SrAl4 (I4/mmm)
functional: DFT (r2SCAN)
electron phonon coupling lambda: 0.35
three lowest branches share of lambda: 36 %
superconducting temperature: 0.00 K
superconducting temperature anisotropic: 0.11 K
Sommerfeld coefficient with phonon enhancement: 3.8 mJ/(K² mol of formula units)
states of both spins at Fermi level: 0.24 per eV per atom

Ag3O (P-31m)
functional: DFT (r2SCAN)
electron phonon coupling lambda: 0.14
three lowest branches share of lambda: 17 %
superconducting temperature: 0.00 K
superconducting temperature anisotropic: 0.00 K
Sommerfeld coefficient with phonon enhancement: 1.6 mJ/(K² mol of formula units)
states of both spins at Fermi level: 0.15 per eV per atom

HfNiAu (I4mm, No. 107)
functional: DFT (r2SCAN)
electron phonon coupling lambda: 0.22
three lowest branches share of lambda: 37 %
superconducting temperature: 0.00 K
superconducting temperature anisotropic: 0.00 K
Sommerfeld coefficient with phonon enhancement: 2.9 mJ/(K² mol of formula units)
states of both spins at Fermi level: 0.34 per eV per atom

TiW3 (Immm, No. 71)
functional: DFT (r2SCAN)
electron phonon coupling lambda: 0.37
three lowest branches share of lambda: 33 %
superconducting temperature: 0.17 K
superconducting temperature anisotropic: 0.26 K
superconducting temperature by McMillan's formula: 0.21 K
superconducting temperature by Allen and Dynes formula: 0.21 K

Zr2NiAs (P2_1/m, No. 11)
functional: DFT (r2SCAN)
electron phonon coupling lambda: 0.35
three lowest branches share of lambda: 18 %
superconducting temperature: 0.11 K
superconducting temperature anisotropic: 0.12 K
superconducting temperature by McMillan's formula: 0.12 K
superconducting temperature by Allen and Dynes formula: 0.12 K

TaNbMn2 (P4/mmm, No. 123)
functional: PBEsol with spin–orbit coupling
electron phonon coupling lambda: 0.14
three lowest branches share of lambda: 23 %
superconducting temperature: 0.00 K
superconducting temperature anisotropic: 0.00 K
Sommerfeld coefficient with phonon enhancement: 3.1 mJ/(K² mol of formula units)
states of both spins at Fermi level: 0.29 per eV per atom

BaMg6Ag4 (P-6m2, No. 187)
functional: DFT (r2SCAN)
electron phonon coupling lambda: 0.47
three lowest branches share of lambda: 30 %
superconducting temperature: 0.49 K
superconducting temperature anisotropic: 0.53 K
superconducting temperature by McMillan's formula: 0.63 K
superconducting temperature by Allen and Dynes formula: 0.64 K

Fe3Co4Al (P4/mmm, No. 123)
functional: DFT-PBEsol
electron phonon coupling lambda (carriers by spin, minority): 0.29
transport electron phonon coupling (carriers by spin, minority): 0.33

Ca4Ir7Sb6 (Im-3m, No. 229)
functional: PBEsol with spin–orbit coupling
electron phonon coupling lambda: 0.39
three lowest branches share of lambda: 7 %
superconducting temperature: 0.19 K
superconducting temperature anisotropic: 0.22 K
superconducting temperature by McMillan's formula: 0.21 K
superconducting temperature by Allen and Dynes formula: 0.21 K

CaCoIrSi2 (I-4m2)
functional: PBEsol with spin–orbit coupling
electron phonon coupling lambda: 0.20
three lowest branches share of lambda: 33 %
superconducting temperature: 0.00 K
superconducting temperature anisotropic: 0.00 K
Sommerfeld coefficient with phonon enhancement: 4.7 mJ/(K² mol of formula units)
states of both spins at Fermi level: 0.33 per eV per atom

SrLaAgSi3 (Fmmm)
functional: DFT (r2SCAN)
electron phonon coupling lambda: 0.57
three lowest branches share of lambda: 6 %
superconducting temperature: 2.3 K
superconducting temperature anisotropic: 2.9 K
superconducting temperature by McMillan's formula: 2.6 K
superconducting temperature by Allen and Dynes formula: 2.6 K

LaSbTe (P4/nmm, No. 129)
functional: PBEsol with spin–orbit coupling
electron phonon coupling lambda: 0.38
three lowest branches share of lambda: 16 %
superconducting temperature: 0.13 K
superconducting temperature anisotropic: 0.79 K
superconducting temperature by McMillan's formula: 0.15 K
superconducting temperature by Allen and Dynes formula: 0.16 K

CaHg2 (P6/mmm, No. 191)
functional: DFT (r2SCAN)
electron phonon coupling lambda: 0.48
three lowest branches share of lambda: 65 %
superconducting temperature: 0.32 K
superconducting temperature anisotropic: 0.64 K
superconducting temperature by McMillan's formula: 0.39 K
superconducting temperature by Allen and Dynes formula: 0.39 K